Simulation summary

PET-OMAD-S+D3(BJ) (machine-learned potential) run on As3Ga5Sb2 (C2) finished: unit cell volume = 480.6 Å³, number of formula units Z = 2, volume per atom = 24.03 Å³
MACE-MPA-0+D3(BJ) (machine-learned potential) run on Rb4STe (R-3m) finished: unit cell volume (hexagonal axes) = 792.5 Å³, number of atoms in the cell = 18
PBEsol run on Ag4CdSr (P-6m2) finished: unit cell volume = 128.9 Å³, number of formula units Z = 1
PBEsol+D3(BJ) run on w-boron nitride finished: unit cell volume = 23.26 Å³, number of atoms in the cell = 4
HSE06 run on Al4CuPdSc2 (Amm2) finished: unit cell volume (Z = 2) = 269.2 Å³
SevenNet-l3i5 (machine-learned potential) run on ILaO4SbY (I4/mmm) finished: unit cell volume = 605.8 Å³, number of formula units Z = 4, volume per atom = 18.93 Å³
r2SCAN run on Au6LaY5 (Cmmm) finished: unit cell volume (24 atoms) = 568.8 Å³
MS0 run on CaMgHf2O6 (Imm2) finished: unit cell volume (Z = 2) = 242.7 Å³